L12 Ag₃Mg; r2SCAN; unscreened plasma energy of free electrons: 8.88 eV; lowest plasmon: 7.27 eV; plasmonic quality −ε1/ε2 at 633 nm: 10; sunlight absorbed by an opaque piece: 13 %; daylight through a 10 nm film: 62 %; mean interband ε2 from 800 to 2500 nm: 2.4
Ga₂Au₂Mg in No. 194; r2SCAN; unscreened plasma energy of free electrons: 7.42 eV; least unscreened plasma energy over polarisations: 7.12 eV; lowest plasmon: 9.30 eV; plasmonic quality −ε1/ε2 at 633 nm: 1.0; sunlight absorbed by an opaque piece: 23 %; daylight through a 10 nm film: 26 %
Ti4GaC2Se in P-6m2; r2SCAN; unscreened plasma energy of free electrons: 3.07 eV; least unscreened plasma energy over polarisations: 2.30 eV; lowest plasmon: 20.19 eV; sunlight absorbed by an opaque piece: 47 %; daylight through a 10 nm film: 28 %; width of hyperbolic range: 0.00 eV
NbTi₄SiSb₂ in No. 140; r2SCAN; unscreened plasma energy of free electrons: 2.64 eV; least unscreened plasma energy over polarisations: 2.21 eV; lowest plasmon: 18.49 eV; plasmonic quality −ε1/ε2 at 633 nm: 0.09; sunlight absorbed by an opaque piece: 45 %; daylight through a 10 nm film: 29 %
PtPdLaSr in No. 38; r2SCAN; unscreened plasma energy of free electrons: 3.90 eV; least unscreened plasma energy over polarisations: 3.46 eV; lowest plasmon: 10.14 eV; sunlight absorbed by an opaque piece: 50 %; daylight through a 10 nm film: 35 %; width of hyperbolic range: 0.00 eV
Al₃Zn₃Mg in No. 176; r2SCAN; unscreened plasma energy of free electrons: 7.78 eV; least unscreened plasma energy over polarisations: 7.40 eV; lowest plasmon: 13.91 eV; plasmonic quality −ε1/ε2 at 633 nm: 1.8; sunlight absorbed by an opaque piece: 12 %; daylight through a 10 nm film: 10 %
La2PdZn2 in C2/m; r2SCAN; unscreened plasma energy of free electrons: 2.64 eV; least unscreened plasma energy over polarisations: 2.47 eV; lowest plasmon: 11.79 eV; plasmonic quality −ε1/ε2 at 633 nm: 0.51; sunlight absorbed by an opaque piece: 37 %; daylight through a 10 nm film: 30 %
Y2ScGa in P4/mmm; r2SCAN; unscreened plasma energy of free electrons: 2.62 eV; least unscreened plasma energy over polarisations: 1.56 eV; lowest plasmon: 12.98 eV; sunlight absorbed by an opaque piece: 46 %; daylight through a 10 nm film: 26 %; width of hyperbolic range: 0.00 eV
Mg3Ag7In2 in I4/mmm; r2SCAN; unscreened plasma energy of free electrons: 7.55 eV; least unscreened plasma energy over polarisations: 7.02 eV; lowest plasmon: 7.98 eV; plasmonic quality −ε1/ε2 at 633 nm: 0.11; sunlight absorbed by an opaque piece: 24 %; daylight through a 10 nm film: 22 %
CoSc₆P₂ in No. 189; r2SCAN; unscreened plasma energy of free electrons: 2.05 eV; least unscreened plasma energy over polarisations: 1.36 eV; lowest plasmon: 15.98 eV; sunlight absorbed by an opaque piece: 51 %; daylight through a 10 nm film: 31 %; width of hyperbolic range: 0.00 eV
CuZr₃O in No. 63; r2SCAN; unscreened plasma energy of free electrons: 3.07 eV; least unscreened plasma energy over polarisations: 2.19 eV; lowest plasmon: 15.11 eV; plasmonic quality −ε1/ε2 at 633 nm: 0.05; sunlight absorbed by an opaque piece: 45 %; daylight through a 10 nm film: 23 %
SnNi₂Se₃ in No. 166; r²SCAN+rVV10; unscreened plasma energy of free electrons: 3.60 eV; least unscreened plasma energy over polarisations: 3.49 eV; lowest plasmon: 19.17 eV; plasmonic quality −ε1/ε2 at 633 nm: 0.16; sunlight absorbed by an opaque piece: 42 %; daylight through a 10 nm film: 23 %
MgSc3Hf2N6 in C2/m; r2SCAN; unscreened plasma energy of free electrons: 4.17 eV; least unscreened plasma energy over polarisations: 3.55 eV; lowest plasmon: 1.61 eV; interband onset: 2.61 eV; width of clear window above plasmon: 1.00 eV; sunlight absorbed by an opaque piece: 59 %
Ga₅Pd₄Y₂ in No. 69; r2SCAN; unscreened plasma energy of free electrons: 3.62 eV; least unscreened plasma energy over polarisations: 3.36 eV; lowest plasmon: 13.90 eV; plasmonic quality −ε1/ε2 at 633 nm: 0.25; sunlight absorbed by an opaque piece: 41 %; daylight through a 10 nm film: 28 %
Pt₉PdSc₂ in No. 123; r2SCAN; unscreened plasma energy of free electrons: 4.40 eV; least unscreened plasma energy over polarisations: 3.42 eV; sunlight absorbed by an opaque piece: 34 %; daylight through a 10 nm film: 15 %; width of hyperbolic range: 0.00 eV; mean interband ε2 from 800 to 2500 nm: 51
AgPdTe in F-43m; r2SCAN; unscreened plasma energy of free electrons: 5.29 eV; lowest plasmon: 1.88 eV; width of clear window above plasmon: 0.00 eV; sunlight absorbed by an opaque piece: 47 %; daylight through a 10 nm film: 63 %; mean interband ε2 from 800 to 2500 nm: 12